DFT results

r2SCAN+rVV10 predicts that SnAu₂Cs₂S₄ [Fddd] has a bulk elastic modulus of 20 GPa.

r²SCAN predicts that Sc2PtAl3 [R-3m] has a shear modulus μ of 78.3 GPa, an elastic modulus (E) of 193 GPa, a Poisson's coefficient ν of 0.23, a density of 5.86 g/cm³, an incompressibility K of 121 GPa and a universal elastic anisotropy (A_U) of 0.02.

r²SCAN gives Ir₂Y₂La₃ [C2/m] a calculated E_g^SOC of 0.00 eV.

r²SCAN predicts that AcOBr [P4/nmm] (at 300 K) has an a-axis κ_ph within one 100 nm crystallite of 5.2 W/(m·K), an intragrain lattice thermal conductivity along b for a grain size of 100 nm of 5.2 W/(m·K) and a grain-interior phonon thermal conductivity parallel to c at 100 nm grain size of 1.2 W/(m·K).

r²SCAN gives CaCu2F8 [I422] a refractive index for light polarized perpendicular to the c axis of 1.598 and a n_c of 1.676.

r2SCAN+rVV10 gives La₄PS₃ [I4/mmm] a volume per atom of 25.8 Å³/atom.

r2SCAN+rVV10 gives CoGaSn2Sb3 [P-1] a heat of formation of 0.03 eV per atom.

HSE06 gives ordered Fr₂KI₀.₅Cl₂.₅ [P-3m1] (at 4 GPa) a m_e* of 0.39 m₀.

r²SCAN gives GaGe2Bi [R3m] a shear modulus μ of 31 GPa and an elastic modulus (E) of 77 GPa.

r²SCAN predicts that Au₄Pd₃Y [Immm] has a V_zz at the Y nucleus of -2.25 ×10²¹ V/m² and a (V_xx − V_yy)/V_zz at the Y site of 0.49.

AM05 gives PtIrNiNb [Pmmm] a bulk elastic modulus of 286 GPa.

r2SCAN+rVV10 predicts that the (011) surface of BaSb₂Te₄ [Pnma] has a γ_surf of 0.39 J/m^2.